DFT (PBEsol) predicts that Tb2Ni2Sn (P4/mbm) has a spin polarization near the Fermi level of -80.39 % and a maximum site-projected spin moment of 5.906 μB.
DFT (PBEsol) gives Dy₂Pt₅Si₂ (P4/mmm) a spin polarization near the Fermi level of -79.68 % and a maximum site-projected spin moment of 4.823 μB.
DFT (PBEsol) gives Cs₂RhCl₅ (P4/mmm) (remark: doubtful) a spin polarization near the Fermi level of -14.86 %.
TM gives a Mn atom occupying an Ir lattice site in Ca₅Ir₃O₁₂ (P6̄2m) (substitution level 1/6) a spin polarization near the Fermi level of 14.41 %, a net spin magnetisation per cell of 1.037 μB and a maximum site-projected spin moment of 2.780 μB.